Q: What does r2SCAN give for YScNi2Si4 [Pmma]?
A: The volume is 15.4 Å³ per atom.